Computed values

Compound, Space group, Method, "Refractive index (589 nm, 21° from c)", nb(589 nm), Refractive index at 589 nm for light polarized at 23° to a
monoclinic Fe2InBr8, Cm, r2SCAN+U+rVV10 shifted to the HSE06 gap, 1.99, 1.99, 2.28